r²SCAN predicts that SrNi$_{12}$B$_6$ (R-3m, #166) has a reflectance at 450 nm of 48 %, a reflectance at 550 nm of 53 %, a reflectance at 633 nm of 60 % and a reflectance at 650 nm of 60 %. When BeSO4 (I-4) is measured, the density is 2.44 g/cm³ (α, tetragonal). r²SCAN predicts that α-BeSO$_4$ has a modulus of rigidity of 36.9 GPa, a modulus of elasticity of 82.8 GPa, a Poisson's coefficient ν of 0.12, a ρ of 2.50 g/cm3, a bulk modulus (K) of 33.3 GPa and a universal anisotropic index of 0.80.